Computed values

formula, symmetry, case, theory, cleaving energy [J m-2]
YBr, #164, "2D slab, 2-layer slab", r²SCAN+D3(BJ), 0.24
tolbachite (CuCl₂), #12, "2D slab, layer count 1", PBE+D3(BJ), 0.21
InGaSe₂, #8, "2D slab, 2-layer slab", PBE+D3(BJ), 0.31
2H-GaS, -, "2D slab, layer count 1", PBE+D3(BJ), 0.29
WMoS₄, #51, "2D slab, 2-layer slab", PBE+D3(BJ), 0.56
2H-SnS₂, #164, "2D slab, layer count 1", PET-MAD-S 1.6+D3(BJ) (machine-learned potential), 0.29
ScNbPS₂, #160, "2D slab, layer count 1", PBE+D3(BJ), 0.55
MgCdCl₄, #12, "2D slab, layer count 1", PBE+D3(BJ), 0.19